Computed values

AgCuCdSiS4 [I-4, #82] by r2SCAN (remark: signs depend on the cell's orientation) -> d31 coefficient for second-harmonic generation 7.46 pm/V, d14 coefficient for second-harmonic generation 4.91 pm/V
Na(H3PO4)(HSO4) [P21, #4] by r2SCAN (remark: signs depend on the cell's orientation) -> d16 coefficient for second-harmonic generation -0.54 pm/V, d22 coefficient for second-harmonic generation -0.34 pm/V, d23 coefficient for second-harmonic generation -0.15 pm/V, d14 coefficient for second-harmonic generation 0.07 pm/V
ZnInGaTeSe3 [P1, #1] by r2SCAN (remark: signs depend on the cell's orientation) -> d14 coefficient for second-harmonic generation -46.4 pm/V, d32 coefficient for second-harmonic generation -8.53 pm/V, d22 coefficient for second-harmonic generation -5.97 pm/V, d16 coefficient for second-harmonic generation 5.79 pm/V, d33 coefficient for second-harmonic generation -4.59 pm/V, d23 coefficient for second-harmonic generation -3.97 pm/V
Ba5Si2N6 [P212121] by r2SCAN (remark: signs depend on the cell's orientation) -> d14 coefficient for second-harmonic generation -6.72 pm/V
HfSeS [P3m1] by r2SCAN (remark: signs depend on the cell's orientation) -> d22 coefficient for second-harmonic generation 53.7 pm/V, d31 coefficient for second-harmonic generation 14.9 pm/V, d33 coefficient for second-harmonic generation -10.2 pm/V
chalcopyrite-type ZnSnP2 by r2SCAN (remark: signs depend on the cell's orientation) -> d14 coefficient for second-harmonic generation 83.7 pm/V
lanthanum silver sulfide La5AgS8 [I-4, #82] by r2SCAN (remark: signs depend on the cell's orientation) -> d14 coefficient for second-harmonic generation 6.53 pm/V, d31 coefficient for second-harmonic generation 0.17 pm/V
BaAu2GeSe2S2 [C2] by r2SCAN (remark: signs depend on the cell's orientation) -> d16 coefficient for second-harmonic generation 22.6 pm/V, d23 coefficient for second-harmonic generation -11.9 pm/V, d14 coefficient for second-harmonic generation -9.47 pm/V, d22 coefficient for second-harmonic generation -4.34 pm/V